- SrCuO2 (space group Cmcm), external pressure of 5 GPa: r2SCAN cell volume per atom 13.6 Å^3/atom
- Sr4SnTe5 (space group I4/mmm): r2SCAN+rVV10 conduction-band effective mass 0.21 mₑ
- Mg3Sn on an a-HfO2 substrate: r2SCAN (remark: a learned potential made the glass; this method failed a lab check: effective work function on HfO₂) WF_eff 3.26 eV
- Co7Ni2Cu (space group P3m1), -3.6% [0001] uniaxial strain: r2SCAN lattice parameter a 2.494 Å, unit-cell parameter c 19.56 Å, volumetric mass density 9.350 g/cm3, mean nearest-neighbour distance 2.408 Å, minimum distance from Ni to its nearest neighbors 2.422 Å, distance from Ni to its farthest first-shell neighbor 2.494 Å
- Ca3Ac2Sb3O14 (space group C2/m): r2SCAN 5p-projected electron count per Sb site in the occupied bands 1.1, occupied Sb 5p band centre relative to EF -4.22 eV, 2p-projected electron count per O site in the occupied bands 5.0, occupied O 2p band centre relative to EF -1.79 eV
- TiRhAs (space group F-43m), holes: r2SCAN + SOC (remark: The undoped crystal's own electrons and holes change the coefficient by 10 μV/K or more up to 10¹⁸ per cm³ at 900 K, and the second set's often at heavier doping and lower temperature too. Those values hang on the gap, and on giving electrons and holes the same relaxation time. r2SCAN usually makes a gap too narrow. HSE06 gives these bands a gap of 1.59 eV) thermopower S with 1e+18 carriers/cm³ at 300 K 561 uV/K, thermopower S with 1e+19 carriers/cm³ at 300 K 365 uV/K, thermopower S with 1e+20 carriers/cm³ at 300 K 187 uV/K, thermopower S with 1e+21 carriers/cm³ at 300 K 72 uV/K
- MgGa6SiO12 (space group R-3), wavelength: 193, thickness: 1200, diameter: 40, bias: 3, gap: HSE06, bands: semilocal: HSE06, with r2SCAN's spin-orbit correction calculated photodiode Eg 4.72 eV
- RbNaO (space group P4/nmm): r2SCAN shifted to the HSE06 gap RI at 589 nm (polarization ⊥ c) 1.77, index of refraction for c-polarized light (589 nm) 1.79
- Sr2Ag3Ga5 (space group P-4m2): r2SCAN cell volume per atom 21.8 Å^3/atom
- LaFe12B6 (space group R-3m), (10-11) face, La-terminated, with 2 Fe beneath and, on the other side, terminated by 2 Fe, with Fe beneath: r2SCAN averaged surface energy E_surf 2.15 J/m^2, mean direction-averaged surface stress (tensile positive) 0.5 N/m
- CaMgRh (space group Imma): r2SCAN Vzz(Ca) -0.15 ×10²¹ V/m², asymmetry parameter η of the Ca EFG tensor 0.36, absolute value of the nuclear quadrupole coupling constant of calcium 0.144 MHz, highest zero-field quadrupole resonance frequency of the Ca nuclei 0.030 MHz, Vzz(Mg) -2.58 ×10²¹ V/m², asymmetry parameter η of the Mg EFG tensor 0.78
- Na3PO4 (space group I-42m): PBEsol conduction-band effective mass 0.50 mₑ